Calculated properties

At the r2SCAN level, D022 Al3Ti in I4/mmm shows an atomic volume of 15.7 Å3/atom.

According to r²SCAN+U, BaMnFeF7 in Cc has a Neel temperature of 59 K, a MFA critical temperature Tc of 155 K, a ΘCW of -130 K, a bandwidth of spin-wave excitations of 19 meV, a maximum spin wave speed c_max of 3.3 km/s and a smallest spin wave velocity of 2.0 km/s. When BaMnFeF7 (P21/c) is measured, the Néel temperature is 85 K.

According to r²SCAN with HSE06 band edges, a vacancy on the Ag sublattice (VAg) in wurtz-stannite AgCd2GaS4 (remark: further charges may be stable) has a transition level ε(0/-) measured from the VBM of 0.31 eV and a transition level ε(0/-) measured down from the CBM of 1.91 eV.

According to MS0, the titanium vanadium lead sulfide TiVPb2S8 in P-3m1 has a net spin moment of 0.09 μB/atom.

At the r2SCAN level, La2MgPd3Sb4 in P-4m2 shows a real part of the dielectric constant at a wavelength of 633 nm of 6.3 and an imaginary part of the dielectric function at 633 nm of 17.

According to r²SCAN+rVV10, a-In2O3-SiO2-SnO2 (molar ratio 34.2:34.9:30.9) (remark: a learned potential made the glass) has a glass-limit thermal conductivity at 300 K from Cahill's formula of 0.92 W/mK, a κ_min (Cahill-Pohl, high-T limit) of 1.0 W/mK, a speed of sound (longitudinal) of 4.96 km/s and a transverse sound velocity of 2.61 km/s.

At the r²SCAN with HSE06 band edges level, a vacancy on the Cd sublattice (VCd) in Cd2GeP4Si in I-4 (2c position, (x, y, z) = (0, 0.5, 0.25)) (remark: further charges may be stable) shows an E_ZPL (electron capture, initial charge +2) of 1.49 eV, a Franck–Condon shift for electron capture at charge +2 of 0.32 eV, an avg. phonon energy (e⁻ capture at q = +2) of 23 meV, a Huang–Rhys factor S (lower bound, electron capture, q = +2) of 13.7, a classical electron capture barrier ΔEb (initial charge +2) of 1.09 eV and a PL peak position for radiative electron capture by the +2 charge state of 1.18 eV.

According to r2SCAN, the magnesium cobalt rhodium carbide MgCoRh2C in P4/mmm has an imaginary part of the interband dielectric function at 3 eV of 12 and an imaginary part of the interband dielectric function at 5 eV of 6.5.

According to HSE06, intermetallic MgRhPdZn in F-43m has a calculated VBM–CBM gap of 0.00 eV.

At the r2SCAN level, intermetallic YbGa5 in I4/mmm shows a reflection dip wavelength λ_dip of 600 nm and a reflectance at the dip minimum of 58 %.

According to r²SCAN+rVV10, C20H14F2O3 in P-1 has a number of electrons in occupied 2p states per C atom of 2.7, a band center ε_2p − E_VBM of occupied C states of -5.05 eV, a number of electrons in occupied 1s states per H atom of 0.7, a band center ε_1s − E_VBM of occupied H states of -5.79 eV, a number of electrons in occupied 2p states per O atom of 4.4 and a band center ε_2p − E_VBM of occupied O states of -4.46 eV.

At the DD-RSH-CAM level, antisite Sc on the W sublattice (ScW) in scandium tungsten oxide Sc6WO12 in R-3 shows a transition level ε(+/0) measured from the VBM of 1.96 eV and a transition level ε(+/0) measured down from the CBM of 3.69 eV.

At the HSE06 on a learned potential's paths level, Mg diffusing interstitially in ordered Mg0.25Zn0.75Se in P-43m (ion charge: 2, path: the easiest) shows a migration energy of 0.81 eV.

According to r2SCAN, the lanthanum gold carbide La5Au2C2 in Pbam has an elastic tensor component C44 of 23.6 GPa, an elastic tensor component C55 of 22.2 GPa and an elastic tensor component C66 of 14.9 GPa.

According to r2SCAN, Hf4ZrAl3C7 in P63/mmc has a crystal density of 8.86 g/cm^3, an energy above the lowest-energy combination of other phases of 4 meV atom⁻¹, a cohesive energy Ec of 7.15 eV per atom and a DOS at the Fermi level of 0.07 per eV per atom.

At the r²SCAN+U level, the sodium calcium plutonium bromide NaCaPuBr6 in P-31c shows a size of the spin moment per plutonium atom with spin-orbit interaction included of 4.65 μ_B and a spin contribution to the total magnetic moment with SOC of 4.86 μB per formula unit.

At the r2SCAN level, TaW in Fd-3m shows a reflectance at 450 nm of 52 %, a reflectance at 550 nm of 54 %, a reflectance at 633 nm of 56 % and a reflectance at 650 nm of 56 %.

At the r2SCAN level, the (110) face of intermetallic TiAg2Al in P4/mmm (4.2-Å-thick slab) shows a surface formation energy of 1.29 J/m².

At the r²SCAN with HSE06 band edges level, N-site C (CN) in beta-NaFeO2-type GeN2Zn (4a position with (x, y, z) = (0.1, 0.14, 0.39)) shows an E_ZPL (electron capture, initial charge 0) of 1.83 eV, a Franck–Condon shift for electron capture at charge 0 of 0.50 eV, an avg. phonon energy (e⁻ capture at q = 0) of 59 meV, a Huang–Rhys factor S (lower bound, electron capture, q = 0) of 8.4, a classical electron capture barrier ΔEb (initial charge 0) of 0.90 eV and a PL peak position for radiative electron capture by the 0 charge state of 1.33 eV.

According to r²SCAN with HSE06 band edges, interstitial H in K2TiO3 in Cmcm (in the growth that favours it most) has a defect formation energy ΔHD,q (q = +1, EF = EV) of -1.75 eV, a defect formation energy ΔHD,q (q = 0, EF = EV) of 2.64 eV and a defect formation energy ΔHD,q (q = -1, EF = EV) of 5.77 eV.

According to r2SCAN, RhSn in P-62m has a r2SCAN electron-phonon resistivity at 300 K in the lowest-resistivity direction of 2.28 micro-ohm cm, a maximum-to-minimum directional resistivity ratio from the r²SCAN functional of 19.63, a r2SCAN electron-phonon resistivity at 77 K in the Ziman approximation of 1.12 micro-ohm cm, a r2SCAN phonon-limited TCR at 300 K of 0.353 % per K, a Drude relaxation time at 300 K (r2SCAN) of 27.7 fs and a plasma energy ħω_p (r2SCAN) of 5.34 eV.

At the r2SCAN level, HfZrMoPd in P4mm shows a number of electrons in occupied 5d states per Hf atom of 2.9, a band center ε_5d − EF of occupied Hf states of -2.18 eV, a number of electrons in occupied 4d states per Zr atom of 3.0, a band center ε_4d − EF of occupied Zr states of -2.04 eV, a number of electrons in occupied 4d states per Mo atom of 5.5 and a band center ε_4d − EF of occupied Mo states of -1.62 eV.

According to r2SCAN, the calcium palladium silicide CaPd4Si2 in P42/mnm has a bulk modulus K of 142 GPa.

At the r2SCAN level, the calcium magnesium ruthenium hydride Ca4Mg4Ru3H22 in P-43m shows an enthalpy of formation of -0.56 eV per atom.

According to r²SCAN+rVV10, an iron palladium (100) [P4/mmm]/lanthanum tantalate (001) [P21/c] stack (remark: this method failed a lab check: work of separation) has a W_sep of 1.25 J/m².

At the r²SCAN+rVV10 and r²SCAN level, Ba6S3Se2Te in C2/m shows a frequency of the strongest IR mode of 150 1/cm, an absolute infrared intensity of the most intense band of 527 km/mol, a sum of infrared (IR) band intensities of 3360 km/mol and a highest infrared-active longitudinal optical mode frequency of 235 1/cm.

At the r2SCAN level, HO5STm in P21/c (for T = 300 K) shows a median MFP of heat-carrying phonons of 25 nm, a median heat-carrier speed of 2.3 km/s and a median phonon lifetime (heat-carrying modes) of 7.8 ps.

At the PBEsol level, B19 AuTi martensite (under biaxial strain of -2% in the (100) plane) shows a lowest ω_opt(Γ) (< 0 if imaginary) of 72.48 1/cm.

At the r²SCAN+rVV10 level, the (221) face of mercury telluride HgTe2 in Pa-3 (remark: perhaps lowered by a distortion) shows a surface formation energy of 0.29 J/m².

At the r²SCAN+rVV10 level, MgXe2 in P4/nmm shows a density of states at the Fermi level with spin-orbit coupling of 0.19 per eV per atom and a binding energy per atom relative to free atoms (SOC included) of 0.42 eV per atom.

According to r2SCAN, Ag13Al2 in P-1 has a Vzz at the Al nucleus of -0.37 ×10²¹ V/m², a (Vxx − Vyy)/Vzz at the Al site of 0.68, a size of the Al NMR quadrupolar coupling CQ of 1.31 MHz and a frequency of the uppermost Al NQR line of 0.366 MHz.

According to LDA, Sc2RuIr in Cmmm has a density of states within about 0.4 eV of the Fermi energy of 0.549 states/eV per atom.